Computed values

Formula  Symmetry  Functional  Ratio of absorption cross-section to particle volume for a small sphere suspended in water at wavelengths of 400 to 700 nm [μm²/μm³]  Ratio of absorption cross-section to particle volume for a small sphere suspended in water at wavelengths of 700 to 1350 nm [μm²/μm³]
Mn2CaSi2C  P4/mmm  r2SCAN meta-GGA  16  4.7
Sn2PdIrCa  P4/nmm  r2SCAN meta-GGA  30  5.1
InCoLa4  C2/m  r2SCAN meta-GGA  16  4.7
Ru3FeY2  R-3m  r2SCAN meta-GGA  13  3.0
CuPd2Sc3  P-3m1  r2SCAN meta-GGA  30  6.9
TiHf2N2  C2/m  r2SCAN meta-GGA  17  5.5
SnInPt2Sr  P2_1/m  r2SCAN meta-GGA  26  4.4
Nb4TaTi3  Immm  r2SCAN meta-GGA  16  4.0
IrTl2KBr8  P2/m  r2SCAN+rVV10  8.6  5.3
fcc Ru  -  r2SCAN meta-GGA  5.7  1.8
PtIrMg2  Fm-3m  r2SCAN meta-GGA  21  4.2
OsTb2B6  Pbam  r2SCAN meta-GGA  9.6  3.2
NiCo7  Fm-3m  r2SCAN meta-GGA  14  3.6
TiP-type HfAs  P63/mmc  r2SCAN meta-GGA  18  5.3
ZnNi3Y3  Cmcm  r2SCAN meta-GGA  17  5.5
MoW6V  P4/mmm  r2SCAN meta-GGA  11  4.3
GaLa2Si2  C2/m  r2SCAN meta-GGA  15  5.9
LiC6  P6/mmm  r2SCAN meta-GGA  45  11
Zn6AgNiBa2  Fm-3m  r2SCAN meta-GGA  16  6.3
Ga2Ag3La3  Cmcm  r2SCAN meta-GGA  25  5.7
La2Pd3AgSn4  P-4m2  r2SCAN meta-GGA  22  7.6
CuPd3Sc4  P4/mmm  r2SCAN meta-GGA  31  5.9
Ga2ZnPt2Sr  P-3m1  r2SCAN meta-GGA  25  2.3
Al7Ag5Ba  Imm2  r2SCAN meta-GGA  11  3.7
SnRhCu2  P4/mmm  r2SCAN meta-GGA  17  6.6
AlLaSr  P6_3/mmc  r2SCAN meta-GGA  22  4.6
Pt4Sr2Ge3P  P-4m2  r2SCAN meta-GGA  28  5.2
HfAuN  Pmmn  r2SCAN meta-GGA  20  3.9
SrIrPt  Imma  r2SCAN meta-GGA  17  3.3
Al5CoCr  P4/mmm  r2SCAN meta-GGA  13  6.0
ZnPdZr6  Pm-3  r2SCAN meta-GGA  15  3.3
SnPt3  P6_3/mmc  r2SCAN meta-GGA  14  4.9